Computed values

Within r2SCAN+U, Mn3Sn3Te2O16 [Cm] is found to have an elastic tensor component C44 of 45.4 GPa, an elastic tensor component C55 of 46.3 GPa, an elastic tensor component C66 of 47.5 GPa, an elastic tensor component C15 of 14.6 GPa, an elastic tensor component C25 of 2.0 GPa and an elastic tensor component C35 of 15.5 GPa.

Ag4BrF3 [Cmmm] was studied in r2SCAN, where its ΔE_f equals -0.9 eV atom⁻¹.

P-type carriers in trigonal lithium hexafluorozirconate was studied in HSE06 + spin-orbit coupling (remark: The holes are so heavy that they may hop rather than move in bands, which the calculation assumes), where its Seebeck coefficient at 600 K and a carrier concentration of 1e+18 cm⁻³ equals 951 μV K⁻¹, its Seebeck coefficient at 600 K and a carrier concentration of 1e+19 cm⁻³ equals 753 μV K⁻¹, its Seebeck coefficient at 600 K and a carrier concentration of 1e+20 cm⁻³ equals 554 μV K⁻¹ and its Seebeck coefficient at 600 K and a carrier concentration of 1e+21 cm⁻³ equals 357 μV K⁻¹.

Within r2SCAN shifted to the HSE06 gap, Ra2Cu2US5 [C2/m] is found to have a zero-frequency electronic refractive index of 2.47, an optical permittivity ε_opt of 6.11, a real part of the complex refractive index at 589 nm of 2.81, a Δn (long-wavelength limit) of 0.196, a birefringence at 589 nm of 0.562 and a threshold energy for direct absorption of 1 per micrometer of 2.04 eV.

W(Ru) in cubic ruthenium tetroxide was studied in r2SCAN+rVV10, against HSE06's band edges, where its depth of the donor charge transition level from the CBM equals 0.99 eV, its acceptor charge transition level referenced to the VBM equals 3.39 eV and its ionisation energy of the defect's deepest level with respect to the closer band edge equals 0.99 eV.

Ba2MgSi2O7 [C2/c] was studied in r2SCAN, where its averaged Ba self-IFC equals 99 N/m, its averaged Mg self-IFC equals 222 N/m, its averaged Si self-IFC equals 741 N/m and its averaged O self-IFC equals 283 N/m.

Na2MgSiO4 [Pc] (temperature: 300) was studied in Boltzmann equation in PBEsol, where its directionally averaged lattice thermal conductivity κ_l at 300 K from the phonon BTE with PBEsol force constants equals 5.56 W m⁻¹ K⁻¹, its lowest directional κ_L at 300 K from the PBEsol phonon Boltzmann transport equation equals 4.68 W m⁻¹ K⁻¹, its max/min anisotropy ratio of κ_lat at 300 K from Boltzmann transport calculations using the PBEsol functional equals 1.43, its average phonon linewidth-to-frequency ratio at 300 K from the Boltzmann transport equation with PBEsol equals 2.37 % and its coherence fraction κ_C/κ_L at 300 K (PBEsol, BTE) equals 9.12 %.

Within r2SCAN with HSE06 band edges, TiFe2Ga deposited on CdSe (000-1) (remark: this method failed its lab check) is found to have an electron Schottky barrier of 0.00 eV and a hole Schottky barrier of 1.41 eV.

BaYMn2O5 [P4/mmm] was studied in r2SCAN+U, where its ΔE_f equals -2.8 eV atom⁻¹.

BaNiPdO4 [Imma] was studied in HSE06, where its computed direct band gap equals 2.31 eV.

Within r2SCAN, ZrTi5Rh6 [Cmmm] is found to have an on-site magnetic moment m_Zr of 0.11 μ_B.

HfAl4GeSb [Pm] (no spin) was studied in r2SCAN, where its computed E_gap equals 0.0 eV.

TiPdGe [Pnma] was studied in r2SCAN, where its B_0 equals 165 GPa.

Within r2SCAN+rVV10, CaLa2CoBi [P4/mmm] (remark: metallic, and in good metals electrons carry most of the heat) is found to have a B/G ratio of 1.54, a v_l of 3.74 km s⁻¹, a transverse speed of sound of 2.21 km s⁻¹, a Debye sound velocity v_D of 2.45 km s⁻¹, a Debye temperature of 238 K and a κ_L,min of 0.49 W m⁻¹ K⁻¹.

Ti3Ta3Ir2 [R32] was studied in r2SCAN, where its ratio of absorption cross-section to particle volume for a small sphere suspended in water at wavelengths of 400 to 700 nm equals 11 μm²/μm³ and its ratio of absorption cross-section to particle volume for a small sphere suspended in water at wavelengths of 700 to 1350 nm equals 3.4 μm²/μm³.

calcium copper arsenate hydroxide [P2_12_12_1] was studied in r2SCAN+U, where its ΔE_f equals -1.8 eV atom⁻¹.

BaMgOPo [P63mc] (+2% biaxial strain in the (0001) plane) was studied in r2SCAN+D4, where its strain energy per atom equals 6.109 meV/atom and its direction-averaged in-plane stress σ_ip (positive for tension) equals 1.677 GPa.

Within r2SCAN, BaNiRhCu [R3m] is found to have an elastic tensor component C11 of 186 GPa, an elastic tensor component C12 of 77.9 GPa, an elastic tensor component C13 of 22.7 GPa, an elastic tensor component C33 of 120 GPa, an elastic tensor component C44 of 9.0 GPa and an elastic tensor component C14 of 4.9 GPa.

VNi2Pt2 [C2/m] was studied in r2SCAN, where its density of states at the Fermi level equals 1.03 per eV per atom.

Rh5Ir6Cu [Immm] was studied in r2SCAN, where its resistivity–mean free path product along the worst axis equals 9.20 ×10⁻¹⁶ Ω m².

Within MACE-MPA-0 (machine-learned potential), InAl3SbAs3 [Pm] (with the lattice vectors of InGa3SbAs3) is found to have a lowest q = 0 optical phonon frequency ν_opt (minus sign if imaginary) of 50.98 1/cm.

Within r2SCAN+rVV10 with HSE06 band edges, P63/mmc Nb2GaC(0001) on P63mc GaN(0001)A, fit 2 (remark: this method failed a lab check: a barrier's change between two metals on one substrate) is found to have an electron Schottky barrier of 1.14 eV and a hole Schottky barrier of 2.05 eV.

MoB2O6 [Pmn21] was studied in r2SCAN, where its crystallographic density D_x equals 3.28 g/cm^3, its signed distance to the hull of all other phases (positive above) equals 33 meV/atom and its atomization energy per atom equals 6.20 eV atom⁻¹.

La8In [C2/m] was studied in r2SCAN, where its volume per atom equals 35 A^3/atom.